Calculated properties

1. Y2Te4SO14 (P-1): r²SCAN shifted to the HSE06 gap refractive index at long wavelengths 1.96, electronic permittivity 3.84, refractive index at 589 nm 2.00, birefringence at long wavelengths 0.106, birefringence at 589 nm 0.118, Abbe number 31
2. NaCd2AlO4 (#121): r²SCAN shifted to the HSE06 gap refractive index at long wavelengths 1.82, electronic permittivity 3.31, refractive index at 589 nm 1.88, birefringence at long wavelengths 0.003, birefringence at 589 nm 0.006, Abbe number 15
3. Mg2CoWO6 (R3): r²SCAN+U shifted to the HSE06 gap refractive index at long wavelengths 2.11, electronic permittivity 4.44, refractive index at 589 nm 2.19, birefringence at long wavelengths 0.026, birefringence at 589 nm 0.027, Abbe number 18
4. FeClF (#131): r²SCAN+U shifted to the HSE06 gap refractive index at long wavelengths 1.76, electronic permittivity 3.11, refractive index at 589 nm 1.79, birefringence at long wavelengths 0.024, birefringence at 589 nm 0.025, Abbe number 39
5. LiThPdIn (F-43m): r²SCAN shifted to the HSE06 gap + spin-orbit coupling refractive index at long wavelengths 5.72, electronic permittivity 32.7, refractive index at 589 nm 3.41, onset of direct absorption at 1 per μm 0.34 eV, theoretical onset above band gap 0.11 eV, onset of direct absorption at 10 per μm 0.89 eV
6. Yb2Mn2O7 (#227): r²SCAN+U shifted to the HSE06 gap refractive index at long wavelengths 2.34, electronic permittivity 5.50, refractive index at 589 nm 2.45, onset of direct absorption at 1 per μm 2.87 eV, theoretical onset above band gap 0.15 eV, onset of direct absorption at 10 per μm 4.19 eV
7. FrLiMoO4 (#216): r²SCAN+U shifted to the HSE06 gap refractive index at long wavelengths 1.71, electronic permittivity 2.93, refractive index at 589 nm 1.74, Abbe number 35, onset of direct absorption at 1 per μm 5.98 eV, theoretical onset above band gap 0.04 eV
8. Na3LiCrSbO6 (#5): r²SCAN+U shifted to the HSE06 gap refractive index at long wavelengths 1.81, electronic permittivity 3.29, refractive index at 589 nm 1.84, birefringence at long wavelengths 0.086, birefringence at 589 nm 0.095, Abbe number 38
9. BaPbHgO2I2 (#8): r²SCAN+rVV10 shifted to the HSE06 gap refractive index at long wavelengths 2.25, electronic permittivity 5.06, refractive index at 589 nm 2.36, birefringence at long wavelengths 0.095, birefringence at 589 nm 0.107, Abbe number 15
10. LiCaSb (#62): r²SCAN shifted to the HSE06 gap refractive index at long wavelengths 2.99, electronic permittivity 8.95, refractive index at 589 nm 3.68, birefringence at long wavelengths 0.023, birefringence at 589 nm 0.070, onset of direct absorption at 1 per μm 1.83 eV
11. FrLiZnPo2 (#119): r²SCAN shifted to the HSE06 gap + spin-orbit coupling refractive index at long wavelengths 2.84, electronic permittivity 8.08, refractive index at 589 nm 3.02, birefringence at long wavelengths 0.119, birefringence at 589 nm 0.304, onset of direct absorption at 1 per μm 0.72 eV
12. As4Se2S3 (#15): r²SCAN+rVV10 shifted to the HSE06 gap refractive index at long wavelengths 2.98, electronic permittivity 8.86, refractive index at 589 nm 3.66, birefringence at long wavelengths 0.575, birefringence at 589 nm 1.368, onset of direct absorption at 1 per μm 1.73 eV
13. FrUCl6 (#166): r²SCAN+U shifted to the HSE06 gap refractive index at long wavelengths 1.76, electronic permittivity 3.11, refractive index at 589 nm 1.81, birefringence at long wavelengths 0.017, birefringence at 589 nm 0.018, Abbe number 21
14. Rb2AgAuBr6 (I4/mmm): r²SCAN+rVV10 shifted to the HSE06 gap refractive index at long wavelengths 3.16, electronic permittivity 9.99, refractive index at 589 nm 1.91, birefringence at long wavelengths 1.328, birefringence at 589 nm 1.718, onset of direct absorption at 1 per μm 0.83 eV
15. Ba2ZnBiAs (#11): r²SCAN shifted to the HSE06 gap + spin-orbit coupling refractive index at long wavelengths 3.36, electronic permittivity 11.3, refractive index at 589 nm 3.29, birefringence at long wavelengths 0.952, birefringence at 589 nm 0.812, onset of direct absorption at 1 per μm 0.84 eV
16. rhodochrosite (MnCO3) (#167): r²SCAN+U shifted to the HSE06 gap refractive index at long wavelengths 1.75, electronic permittivity 3.06, refractive index at 589 nm 1.77, birefringence at long wavelengths 0.200, birefringence at 589 nm 0.213, Abbe number 48 [lab value: refractive index 1.738 (calcite type, geometric mean of ordinary (twice) and extraordinary indices), size of the birefringence 0.219 (rhodochrosite, at 589 nm, uniaxial negative)]
17. TlPd(SO4)2 (P-1): r²SCAN shifted to the HSE06 gap refractive index at long wavelengths 2.01, electronic permittivity 4.03, refractive index at 589 nm 2.16, birefringence at long wavelengths 0.135, birefringence at 589 nm 0.169, onset of direct absorption at 1 per μm 2.44 eV
18. K6MgBr8 (#225): r²SCAN+rVV10 shifted to the HSE06 gap refractive index at long wavelengths 1.61, electronic permittivity 2.59, refractive index at 589 nm 1.63, Abbe number 38, onset of direct absorption at 1 per μm 5.47 eV, theoretical onset above band gap 0.01 eV
19. NaLi2CeCl6 (#146): r²SCAN+U shifted to the HSE06 gap refractive index at long wavelengths 1.63, electronic permittivity 2.65, refractive index at 589 nm 1.64, birefringence at long wavelengths 0.009, birefringence at 589 nm 0.010, Abbe number 60
20. C10H7O5W (#2): r²SCAN+rVV10 shifted to the HSE06 gap refractive index at long wavelengths 2.01, electronic permittivity 4.06, refractive index at 589 nm 2.13, birefringence at long wavelengths 0.168, birefringence at 589 nm 0.265, Abbe number 8.5
21. C20H42S2 (#2): r²SCAN+rVV10 shifted to the HSE06 gap refractive index at long wavelengths 1.65, electronic permittivity 2.73, refractive index at 589 nm 1.67, birefringence at long wavelengths 0.032, birefringence at 589 nm 0.035, Abbe number 57
22. ZnAsF5 (#15): r²SCAN shifted to the HSE06 gap refractive index at long wavelengths 1.58, electronic permittivity 2.50, refractive index at 589 nm 1.60, birefringence at long wavelengths 0.108, birefringence at 589 nm 0.115, Abbe number 51
23. ordered In0.5Al0.5Cl3 (#5): r²SCAN+rVV10 shifted to the HSE06 gap refractive index at long wavelengths 1.81, electronic permittivity 3.27, refractive index at 589 nm 1.84, birefringence at long wavelengths 0.043, birefringence at 589 nm 0.048, Abbe number 40
24. KTl2BiBr6 (#146): r²SCAN shifted to the HSE06 gap + spin-orbit coupling refractive index at long wavelengths 2.08, electronic permittivity 4.33, refractive index at 589 nm 2.22, birefringence at long wavelengths 0.040, birefringence at 589 nm 0.045, Abbe number 9.1
25. Cs2Li2ZrTe4 (#21): r²SCAN+rVV10 shifted to the HSE06 gap refractive index at long wavelengths 2.26, electronic permittivity 5.13, refractive index at 589 nm 2.48, birefringence at long wavelengths 0.010, birefringence at 589 nm 0.034, onset of direct absorption at 1 per μm 2.77 eV
26. K3Sr2AmO6 (#12): r²SCAN shifted to the HSE06 gap refractive index at long wavelengths 1.85, electronic permittivity 3.41, refractive index at 589 nm 1.90, birefringence at long wavelengths 0.063, birefringence at 589 nm 0.075, Abbe number 20
27. CuZn4(TeO3)4Cl2 (#2): r²SCAN shifted to the HSE06 gap refractive index at long wavelengths 1.87, electronic permittivity 3.49, refractive index at 589 nm 1.90, birefringence at long wavelengths 0.097, birefringence at 589 nm 0.107, Abbe number 35
28. C15H12Cl2O2 (#2): r²SCAN+rVV10 shifted to the HSE06 gap refractive index at long wavelengths 1.78, electronic permittivity 3.16, refractive index at 589 nm 1.82, birefringence at long wavelengths 0.362, birefringence at 589 nm 0.406, Abbe number 25
29. Na3P3O6N3H3·H2O (#5): r²SCAN shifted to the HSE06 gap refractive index at long wavelengths 1.58, electronic permittivity 2.49, refractive index at 589 nm 1.59, birefringence at long wavelengths 0.023, birefringence at 589 nm 0.023, Abbe number 72
30. Fr2SiS3 (C2/m): r²SCAN+rVV10 shifted to the HSE06 gap refractive index at long wavelengths 1.94, electronic permittivity 3.75, refractive index at 589 nm 1.99, birefringence at long wavelengths 0.087, birefringence at 589 nm 0.102, Abbe number 25
31. Rb2LaCeO4 (#10): r²SCAN+U shifted to the HSE06 gap refractive index at long wavelengths 1.85, electronic permittivity 3.40, refractive index at 589 nm 1.89, birefringence at long wavelengths 0.076, birefringence at 589 nm 0.078, onset of direct absorption at 1 per μm 2.88 eV
32. mullite-type YMn2O5: r²SCAN+U shifted to the HSE06 gap refractive index at long wavelengths 2.25, electronic permittivity 5.08, refractive index at 589 nm 2.35, birefringence at long wavelengths 0.169, birefringence at 589 nm 0.183, Abbe number 17